DFT results

We ran r²SCAN on a (210)-oriented surface of cubic CeRh₂Au (space group Fm-3m, cubic) and found that its work function is 3.64 eV.